Computed values

Formula, Symmetry, Functional, Remark, Volume of the conventional unit cell (Z = 2) [Å³]
monoclinic CdAg2SiSeTe3, Cm, DFT (PBEsol), doubtful: it relaxed to a cell whose proportions differ from the given one's by over 8%, 464.7